Calculations on a (001)-oriented Ba1 N2 Zr1 surface [P4/nmm] with PET-MAD, on structures that it relaxed and DFT didn't (remark: on (001)) yield a MLIP activation barrier E$_{a}$ for H$_{2}$O dissociation from the gas phase at MLIP-optimized geometries of 0.00 eV.